DFT results

Sr2Pd4SnSb3 in P-4m2; DFT (r2SCAN); E above hull: 0.0 meV atom⁻¹; cohesive energy of the solid: 3.91 eV atom⁻¹; Fermi-level density of states: 0.47 per eV per atom; unrenormalized Sommerfeld coefficient γ_0: 11.2 mJ/(mol K²); crystal density: 7.73 g/cm3; ΔE_f with SOC: -0.816 eV atom⁻¹
BaRh2Ge2 in Fddd; DFT (r2SCAN); E above hull: 51 meV atom⁻¹; cohesive energy of the solid: 4.91 eV atom⁻¹; Fermi-level density of states: 0.56 per eV per atom; unrenormalized Sommerfeld coefficient γ_0: 6.55 mJ/(mol K²); crystal density: 7.43 g/cm3
Co5Pt2 in C2/m; DFT (r2SCAN); E above hull: 56 meV atom⁻¹; cohesive energy of the solid: 5.06 eV atom⁻¹; Fermi-level density of states: 0.79 per eV per atom; unrenormalized Sommerfeld coefficient γ_0: 13.02 mJ/(mol K²); crystal density: 13.23 g/cm3; ΔE_f with SOC: -0.060 eV atom⁻¹
NiCu3Zn2 in C2/m; DFT (r2SCAN); E above hull: 39 meV atom⁻¹; cohesive energy of the solid: 3.31 eV atom⁻¹; Fermi-level density of states: 0.28 per eV per atom; unrenormalized Sommerfeld coefficient γ_0: 3.90 mJ/(mol K²); crystal density: 8.88 g/cm3
Sr3Ni7N4 in Immm; DFT (r2SCAN); E above hull: 34 meV atom⁻¹; cohesive energy of the solid: 4.46 eV atom⁻¹; Fermi-level density of states: 0.35 per eV per atom; unrenormalized Sommerfeld coefficient γ_0: 11.6 mJ/(mol K²); crystal density: 5.50 g/cm3
PdAu4In2 in Cmmm; DFT (r2SCAN); E above hull: 19 meV atom⁻¹; cohesive energy of the solid: 3.47 eV atom⁻¹; Fermi-level density of states: 0.36 per eV per atom; unrenormalized Sommerfeld coefficient γ_0: 5.95 mJ/(mol K²); crystal density: 13.8 g/cm3; ΔE_f with SOC: -0.246 eV atom⁻¹
Y3RhIr2In3 in P-62m; DFT (r2SCAN); E above hull: 0.0 meV atom⁻¹; cohesive energy of the solid: 5.19 eV atom⁻¹; Fermi-level density of states: 0.61 per eV per atom; unrenormalized Sommerfeld coefficient γ_0: 12.96 mJ/(mol K²); crystal density: 9.59 g/cm3; ΔE_f with SOC: -0.816 eV atom⁻¹
La5Au2Ga in I4/mcm; DFT (r2SCAN); E above hull: 35 meV atom⁻¹; cohesive energy of the solid: 4.28 eV atom⁻¹; Fermi-level density of states: 0.96 per eV per atom; unrenormalized Sommerfeld coefficient γ_0: 18.08 mJ/(mol K²); crystal density: 8.10 g/cm3; ΔE_f with SOC: -0.637 eV atom⁻¹
Bi8Rh8O27 in R3m; DFT (r2SCAN); E above hull: 5 meV atom⁻¹; cohesive energy of the solid: 4.34 eV atom⁻¹; Fermi-level density of states: 0.42 per eV per atom; unrenormalized Sommerfeld coefficient γ_0: 42.6 mJ/(mol K²); crystal density: 9.13 g/cm3; ΔE_f with SOC: -1.044 eV atom⁻¹
V2RhPt9 in P4/mmm; DFT (r2SCAN); E above hull: 32 meV atom⁻¹; cohesive energy of the solid: 5.85 eV atom⁻¹; Fermi-level density of states: 1.08 per eV per atom; unrenormalized Sommerfeld coefficient γ_0: 30.6 mJ/(mol K²); crystal density: 18.31 g/cm3; ΔE_f with SOC: -0.348 eV atom⁻¹
Sc2PdCu in P4/mmm; DFT (r2SCAN); E above hull: 2 meV atom⁻¹; cohesive energy of the solid: 4.60 eV atom⁻¹; Fermi-level density of states: 0.69 per eV per atom; unrenormalized Sommerfeld coefficient γ_0: 6.48 mJ/(mol K²); crystal density: 6.20 g/cm3
Sc12NbC7 in R-3; DFT (r2SCAN); E above hull: 29 meV atom⁻¹; cohesive energy of the solid: 5.99 eV atom⁻¹; Fermi-level density of states: 0.52 per eV per atom; unrenormalized Sommerfeld coefficient γ_0: 24.4 mJ/(mol K²); crystal density: 3.60 g/cm3
Ta2Pt3Zn in P4/mmm; DFT (r2SCAN); E above hull: 1 meV atom⁻¹; cohesive energy of the solid: 6.43 eV atom⁻¹; Fermi-level density of states: 0.41 per eV per atom; unrenormalized Sommerfeld coefficient γ_0: 5.82 mJ/(mol K²); crystal density: 18.11 g/cm3; ΔE_f with SOC: -0.680 eV atom⁻¹
Ag5Cu3F12 in P-62m; r2SCAN+U; E above hull: 13 meV atom⁻¹; Fermi-level density of states: 0.28 per eV per atom; unrenormalized Sommerfeld coefficient γ_0: 13.4 mJ/(mol K²); crystal density: 6.15 g/cm3
La3CoSb in Pm-3m; r2SCAN+rVV10; E above hull: 106 meV atom⁻¹; cohesive energy of the solid: 4.67 eV atom⁻¹; Fermi-level density of states: 0.64 per eV per atom; unrenormalized Sommerfeld coefficient γ_0: 7.60 mJ/(mol K²); crystal density: 6.90 g/cm3; ΔE_f with SOC: -0.574 eV atom⁻¹
Rh4Si5 in P21/m; DFT (r2SCAN); E above hull: 0.0 meV atom⁻¹; cohesive energy of the solid: 5.77 eV atom⁻¹; Fermi-level density of states: 0.13 per eV per atom; unrenormalized Sommerfeld coefficient γ_0: 2.79 mJ/(mol K²); crystal density: 7.20 g/cm3; vs measured: density = 7.32 g/cm³ (Rh4Si5 type)
MnRh2Ir8 in C2/m; DFT (r2SCAN); E above hull: 19 meV atom⁻¹; cohesive energy of the solid: 6.56 eV atom⁻¹; Fermi-level density of states: 0.92 per eV per atom; unrenormalized Sommerfeld coefficient γ_0: 23.8 mJ/(mol K²); crystal density: 19.37 g/cm3; ΔE_f with SOC: -0.100 eV atom⁻¹
BaSr2LaPd in P4/mmm; DFT (r2SCAN); E above hull: 94 meV atom⁻¹; cohesive energy of the solid: 2.98 eV atom⁻¹; Fermi-level density of states: 0.81 per eV per atom; unrenormalized Sommerfeld coefficient γ_0: 9.55 mJ/(mol K²); crystal density: 4.15 g/cm3
Mg14GaSi in P-6m2; DFT (r2SCAN); E above hull: 84 meV atom⁻¹; cohesive energy of the solid: 1.95 eV atom⁻¹; Fermi-level density of states: 0.40 per eV per atom; unrenormalized Sommerfeld coefficient γ_0: 15.0 mJ/(mol K²); crystal density: 2.15 g/cm3
Y2AuGe2 in P4/mbm; DFT (r2SCAN); E above hull: 62 meV atom⁻¹; cohesive energy of the solid: 4.76 eV atom⁻¹; Fermi-level density of states: 0.44 per eV per atom; unrenormalized Sommerfeld coefficient γ_0: 5.20 mJ/(mol K²); crystal density: 8.10 g/cm3; ΔE_f with SOC: -0.887 eV atom⁻¹
Ba2Sn8Bi in P-1; DFT (r2SCAN); E above hull: 105 meV atom⁻¹; cohesive energy of the solid: 3.24 eV atom⁻¹; Fermi-level density of states: 0.41 per eV per atom; unrenormalized Sommerfeld coefficient γ_0: 10.7 mJ/(mol K²); crystal density: 6.86 g/cm3; ΔE_f with SOC: -0.288 eV atom⁻¹
Ce3Y2PuS6 in C2/m; DFT (r2SCAN); E above hull: 7 meV atom⁻¹; cohesive energy of the solid: 5.73 eV atom⁻¹; Fermi-level density of states: 0.63 per eV per atom; unrenormalized Sommerfeld coefficient γ_0: 17.9 mJ/(mol K²); crystal density: 6.24 g/cm3
LaY2Ga4 in Immm; DFT (r2SCAN); E above hull: 7 meV atom⁻¹; cohesive energy of the solid: 4.14 eV atom⁻¹; Fermi-level density of states: 0.54 per eV per atom; unrenormalized Sommerfeld coefficient γ_0: 8.96 mJ/(mol K²); crystal density: 5.90 g/cm3
RuAgZn in P4/nmm; DFT (r2SCAN); E above hull: 25 meV atom⁻¹; cohesive energy of the solid: 3.60 eV atom⁻¹; Fermi-level density of states: 0.45 per eV per atom; unrenormalized Sommerfeld coefficient γ_0: 3.21 mJ/(mol K²); crystal density: 10.26 g/cm3